MoInO<sub>3</sub> (Cm)
functional: r²SCAN
formation energy: -1.79 eV atom⁻¹

Y<sub>2</sub>SrS<sub>4</sub> (P2/m)
functional: r²SCAN
formation energy: -2.43 eV atom⁻¹

AlRhSr (Cmcm)
functional: r²SCAN
formation energy: -0.60 eV atom⁻¹

In<sub>2</sub>Zn<sub>3</sub>S<sub>6</sub> (P3m1)
functional: r²SCAN0
formation energy: -0.89 eV atom⁻¹

V<sub>6</sub>BaO<sub>11</sub> (P6<sub>3</sub>/mmc)
functional: r²SCAN
formation energy: -2.78 eV atom⁻¹

Al<sub>2</sub>ScCON (R-3m)
functional: rev-vdW-DF2
formation energy: -1.74 eV atom⁻¹

Nb14InSn (Cmmm)
functional: r²SCAN
formation energy: -0.05 eV atom⁻¹

V<sub>2</sub>ScYGe<sub>2</sub> (I4mm)
functional: r²SCAN
formation energy: -0.68 eV atom⁻¹

Al<sub>4</sub>Rh<sub>2</sub>Ir (Cmmm)
functional: r²SCAN
formation energy: -0.97 eV atom⁻¹

NaCm3SiS7 (P63)
functional: r²SCAN
formation energy: -1.80 eV atom⁻¹

ordered MoZr<sub>0.5</sub>Ti<sub>0.5</sub>Si<sub>2</sub> (Pm)
functional: WC
remark: doubtful: it includes the strain energy of another functional's geometry
formation energy: -0.54 eV atom⁻¹

InGe<sub>2</sub> (P-3m1)
functional: r²SCAN
formation energy: 0.01 eV atom⁻¹

Ga<sub>2</sub>Zn<sub>5</sub>Ba<sub>5</sub> (C2/m)
functional: r²SCAN
formation energy: -0.23 eV atom⁻¹

BiSbSeTe2 (R3m)
functional: vdW-DF-cx
remark: doubtful: it includes the strain energy of another functional's geometry
formation energy: -0.24 eV atom⁻¹

MgSi<sub>10</sub>C<sub>10</sub> (R3m)
functional: GGA-PBEsol
formation energy: -0.23 eV atom⁻¹

YNa<sub>3</sub>Sb<sub>2</sub>Te<sub>6</sub> (C2/m)
functional: r²SCAN+rVV10
formation energy: -0.88 eV atom⁻¹